Computed values

r2SCAN predicts that Dy2FeGa6 (Fm-3m, no. 225) has an adhesion work on the Mg(0001) surface (r2SCAN meta-GGA) of 1.60 J m-2.